digallium pentatelluride (Ga2Te5) (I4/m)
functional: r2SCAN+rVV10
constant-volume heat capacity at 50 K: 84.7 J/(mol K)
constant-volume heat capacity at 100 K: 135.8 J/(mol K)
constant-volume heat capacity at 200 K: 162.4 J/(mol K)
constant-volume heat capacity at 298 K: 168.7 J/(mol K)
constant-volume heat capacity at 600 K: 172.9 J/(mol K)
constant-volume heat capacity at 1000 K: 174.3 J/(mol K)

amorphous Sb60As5Se35
functional: r2SCAN+rVV10
remark: a learned potential made the glass
vibrational entropy at 300 K: 5.53 k_B per atom
zero-point energy: 20.4 meV/atom

Pd₃AuSn₂ (P3̄m1)
functional: r2SCAN meta-GGA
E_hull: 46 meV/atom
E_coh: 4.09 eV/atom
N(E_F): 0.38 per eV per atom
bare electronic specific heat coefficient γ: 5.40 mJ/(mol K²)
ρ: 12.04 g/cm³
DFT+SOC formation energy: -0.380 eV/atom

LaIrPdSi2 (I-4m2)
functional: r2SCAN meta-GGA
E_hull: 72 meV/atom
E_coh: 5.87 eV/atom
N(E_F): 0.71 per eV per atom
bare electronic specific heat coefficient γ: 8.35 mJ/(mol K²)
ρ: 9.16 g/cm³
DFT+SOC formation energy: -0.969 eV/atom

MgRh₄CoGa₂ (P4/mmm), under +3.6% shear between [001] and [110]
functional: PBEsol+DMFT
electronic specific-heat coefficient γ: 3.880 mJ/(mol K²)

Nb₄Ge₃ (Pbam)
functional: PET-MAD, harmonic, on a structure that the potential relaxed and DFT didn't
MLIP ratio of the top to the bottom of the first phonon gap (1 if gapless): 1
zero-point energy from a machine-learned potential: 33.8 meV/atom
MLIP vibrational entropy S_vib at 298 K: 214.9 J/(mol K)

ordered Mg₀.₅Zn₀.₅Au₇ (P4/mmm)
functional: r2SCAN meta-GGA
E_hull: 11 meV/atom
E_coh: 3.33 eV/atom
N(E_F): 0.29 per eV per atom
bare electronic specific heat coefficient γ: 5.52 mJ/(mol K²)
ρ: 17.14 g/cm³
DFT+SOC formation energy: -0.135 eV/atom

Hf₃Zr₆N (Cmc2₁)
functional: r2SCAN meta-GGA
E_hull: 24 meV/atom
E_coh: 6.21 eV/atom
N(E_F): 0.67 per eV per atom
bare electronic specific heat coefficient γ: 15.8 mJ/(mol K²)
ρ: 8.60 g/cm³
DFT+SOC formation energy: -0.414 eV/atom

TiV₂Mn₃ (P4/mmm)
functional: PBEsol+DMFT
electronic specific-heat coefficient γ: 19.254 mJ/(mol K²)

Mn₂NiPt₉ (P4/mmm)
functional: r2SCAN meta-GGA
E_hull: 10 meV/atom
E_coh: 5.55 eV/atom
N(E_F): 0.90 per eV per atom
bare electronic specific heat coefficient γ: 25.4 mJ/(mol K²)
ρ: 18.04 g/cm³
DFT+SOC formation energy: -0.350 eV/atom

Mg3CoCl8 (R-3m)
functional: r2SCAN+U+rVV10
vibrational entropy at 50 K: 29 J/(mol K)
vibrational entropy at 100 K: 103 J/(mol K)
vibrational entropy at 200 K: 250 J/(mol K)
vibrational entropy at 298 K: 354 J/(mol K)
vibrational entropy at 600 K: 553 J/(mol K)
vibrational entropy at 1000 K: 704 J/(mol K)

PdPt₂Te₂ (P1̄)
functional: r2SCAN meta-GGA
E_hull: 118 meV/atom
E_coh: 4.22 eV/atom
N(E_F): 0.39 per eV per atom
bare electronic specific heat coefficient γ: 4.55 mJ/(mol K²)
ρ: 12.39 g/cm³
DFT+SOC formation energy: -0.177 eV/atom